Calculated properties

With DFT-r2SCAN, we obtain for F6La3N [No. 44] a formation energy of -3.89 eV/atom. With DFT-PBE, we obtain for KNaSe3 [No. 36] a formation energy of -0.73 eV/atom. Calculations on CIrLa [No. 198] with DFT-r2SCAN yield a formation energy of -0.32 eV/atom. With DFT-r2SCAN, we obtain for YNb3O6 [C2/m] a formation energy of -2.73 eV/atom. With DFT-HSE06, we obtain for NaH2PO4 (sodium dihydrogen orthophosphate) [No. 43] a formation energy of -1.86 eV/atom. When NaH2PO4 (P21/c) is measured, the formation enthalpy is -1.991 eV/atom (298 K). With r2SCAN+rVV10, we obtain for Li4S4Ti [No. 121] a formation energy of -1.49 eV/atom. Calculations on AlB3N4 [No. 215] with PET-OMAD-S (machine-learned potential) yield a formation energy of -1.11 eV/atom. With DFT-r2SCAN, we obtain for GaNa3O5Si [No. 33] a formation energy of -2.35 eV/atom. With r2SCAN+rVV10, we obtain for KOH·4H2O [No. 38] (spin-unpolarized) a formation energy of -1.16 eV/atom. Calculations on ordered Ba0.5Ca0.5F2 [No. 166] with DFT-r2SCAN yield a formation energy of -4.15 eV/atom. Calculations on As3GeLiSi [No. 9] with r2SCAN+rVV10 yield a formation energy of -0.23 eV/atom. With r2SCAN+rVV10, we obtain for K2SiTe3 [Cmc21] a formation energy of -0.69 eV/atom. With DFT-r2SCAN, we obtain for AgNZn [No. 216] a formation energy of 0.72 eV/atom. Calculations on Fe2SiTi [No. 123] with DFT-r2SCAN yield a formation energy of -0.41 eV/atom. With vdW-DF3-opt2, we obtain for KIF6 (potassium hexafluoroiodate(V)) [No. 148] a formation energy of -2.05 eV/atom. Calculations on ReTc2O6 [P21] with DFT-r2SCAN yield a formation energy of -1.61 eV/atom. Calculations on BP3N6 [P-1] with DFT-PBE yield a formation energy of -0.41 eV/atom. Calculations on Cs4GdKO4 [No. 146] with DFT-PBE yield a formation energy of -1.57 eV/atom. Calculations on KO6TaU [No. 67] with DFT-r2SCAN yield a formation energy of -2.99 eV/atom. Calculations on CuF11MnTi2 [No. 12] with PBE+U yield a formation energy of -3.22 eV/atom. With r2SCAN+D4, we obtain for O6TeTi2 [No. 4] a formation energy of -2.56 eV/atom. Calculations on RbS2Tl [No. 140] with r2SCAN+rVV10 yield a formation energy of -0.80 eV/atom. With r2SCAN+rVV10, we obtain for Hf2BCl2 [P63/mmc] a formation energy of -1.29 eV/atom. With PBE0, we obtain for AlBBeO4 [No. 146] a formation energy of -2.83 eV/atom. With HSE06+D3, we obtain for Cd2IBr3 [Pm] a formation energy of -0.90 eV/atom. With DFT-r2SCAN, we obtain for BaLa2O5Pt [No. 127] a formation energy of -2.90 eV/atom. Calculations on MnSi4V [No. 123] (spin-unpolarized) with DFT-r2SCAN yield a formation energy of -0.29 eV/atom. Calculations on K2MnO7V2 [No. 166] with r2SCAN+U yield a formation energy of -2.36 eV/atom. Calculations on KY(SO4)2 [C2] with DFT-r2SCAN yield a formation energy of -2.26 eV/atom. With r2SCAN+D4, we obtain for Se4TaTi [No. 10] a formation energy of -1.12 eV/atom. With DFT-PBE, we obtain for Ge2NiTb [No. 63] a formation energy of -0.71 eV/atom. With DFT-r2SCAN, we obtain for KS2V [No. 33] a formation energy of -1.26 eV/atom.